DFT results

| crystal | symmetry | functional | result |
|---|---|---|---|
| NaLiF2 | R-3m | DFT (r2SCAN) | unit cell volume (hexagonal axes) 120.1 Å³; number of formula units Z 3 |
| La2Ni3P4 | P-4m2, tetragonal | DFT (r2SCAN) | unit cell volume 149.9 Å³; number of atoms in the cell 9 |